DFT results

* HfNbInC (P-3m1): HISS electronic density of states near the Fermi level (within about 0.2 eV) 0.187 states/eV per atom
* Sr2BaIn (P4mm, tetragonal), keeping the Sr2BaAl lattice: MS1 electronic density of states near the Fermi level (within about 0.2 eV) 0.720 states/eV per atom, Fermi velocity averaged over the Fermi surface 3.262 10⁵ m/s
* Nb4ZnSnC2 (P-6m2, hexagonal): DFT (PBEsol) electronic density of states near the Fermi level (within about 0.2 eV) 0.493 states/eV per atom, G_Hill 98.58 GPa, VRH-averaged elastic modulus E 248.8 GPa, single-crystal elastic constant C11 311.9 GPa, single-crystal elastic constant C12 99.82 GPa, single-crystal elastic constant C13 120.8 GPa
* CoNiP (P4/nmm, tetragonal), (100) plane strained biaxially by +3%, remaining dimensions unchanged: r2SCAN meta-GGA (remark: doubtful: the average over energy may be far from the value at the Fermi level itself, and can even change the other way) electronic density of states near the Fermi level (within about 0.2 eV) 0.196 states/eV per atom